DFT results

formula, symmetry, theory, electron count per formula unit in the interstitial region
Sc₃PtZn, Cmcm, DFT-r2SCAN, 0.23
La2Mg3Ni2Al, Cm, DFT-r2SCAN, 0.23
Sc₆Sn₂O, P-3m1, DFT-r2SCAN, 0.03
Y₃InO, P6₃/mmc, DFT-r2SCAN, 0.06
Hf₈Bi, I4/mmm, DFT-r2SCAN, 0.16
Ba₅Au₂Zn, I4/mcm, DFT-r2SCAN, 0.02
Ba₂LaPt, P4/nmm, DFT-r2SCAN, 0.05